DFT results

Within r2SCAN+rVV10, cubic copper tungsten telluride (Cu3WTe4) (space group P-43m, #215) is found to have a mean net atomic charge of Cu from Bader analysis of 0.16 e, a mean net atomic charge of W from Bader analysis of 0.78 e and a mean net atomic charge of Te from Bader analysis of -0.31 e.